First-principles data

germanium nitride (P31c) by r²SCAN -> conventional cell volume (28 atoms) 347.2 Å³
ZrGeO4 (Cmmm) by SCAN -> conventional cell volume (Z = 2) 133.8 Å³
NiAg7 (Fm-3m) by HSE06 -> conventional cell volume (32 atoms) 537.3 Å³
CrWO6 (P21) by r2SCAN+rVV10 -> conventional cell volume (16 atoms) 203.5 Å³
LuScRu2 (Fm-3m) by r²SCAN -> conventional cell volume (16 atoms) 275.5 Å³
ZrSi2N4 (Pm) by PBEsol -> conventional cell volume 169.7 Å³, number of formula units Z 2
Al$_2$SrP$_2$ (P6$_3$/mmc) by PBEsol+D3(BJ) -> conventional cell volume (Z = 2) 218.3 Å³
GaHg$_2$AgTe$_4$ (I$\bar{4}$2m) by PET-OMAD-S (machine-learned potential) -> conventional cell volume 516.2 Å³, number of formula units Z 2
TaNb$_4$ZrGe$_4$ (P4/m) by r²SCAN -> conventional cell volume (10 atoms) 170.5 Å³, volume per atom 17.05 Å³
NiFeB$_2$ (Amm2) by SevenNet-0 (machine-learned potential) -> conventional cell volume 63.81 Å³, number of atoms in the cell 8, volume per atom 7.976 Å³
U4Co4GaAl (P4/m) by r²SCAN -> conventional cell volume (10 atoms) 171.4 Å³
Ti$_3$Sb (Cmcm) by r²SCAN -> conventional cell volume 281.0 Å³, number of formula units Z 4, volume per atom 17.56 Å³
Ge3P4 (P63/m) by PBEsol -> conventional cell volume (Z = 2) 322.4 Å³
Rb3MoO4F (R3m) by r²SCAN -> conventional cell volume (hexagonal axes) 557.0 Å³, number of formula units Z 3
Ta$_3$HfCu$_3$O$_{11}$ (C2/c) by r2SCAN+U -> conventional cell volume 857.5 Å³, number of formula units Z 4, volume per atom 11.91 Å³
Cu (Fm-3m) by CHGNet 0.3.0 (machine-learned potential) -> conventional cell volume (4 atoms) 47.32 Å³
MnNiKSbO$_6$ (P6$_3$22) by r2SCAN+U -> conventional cell volume (Z = 2) 294.0 Å³
NiPtCo (P$\bar{6}$m2) by EAM (force field) -> conventional cell volume 35.49 Å³, number of atoms in the cell 3
FeCu2Sn4 (I4/mmm) by PBEsol -> conventional cell volume (Z = 2) 257.2 Å³, volume per atom 18.37 Å³
Bi$_2$Mg$_2$Eu (P$\bar{3}$m1) by PET-OMat-S (machine-learned potential) -> conventional cell volume 159.3 Å³, number of atoms in the cell 5
PtCoSi$_2$ (Pmc2$_1$) by r²SCAN -> conventional cell volume (8 atoms) 105.5 Å³, volume per atom 13.19 Å³
WNbS$_4$ (Cm) by PBE+D3(BJ) -> conventional cell volume 213.2 Å³, number of formula units Z 2
Ni$_2$CoPtGe$_2$Si$_2$ (Pm) by PET-OMat-S (machine-learned potential) -> conventional cell volume 109.0 Å³, number of atoms in the cell 8
Ge5HfN8 (I-4) by SevenNet-l3i5+D3(BJ) (machine-learned potential) -> conventional cell volume (Z = 2) 338.5 Å³, volume per atom 12.09 Å³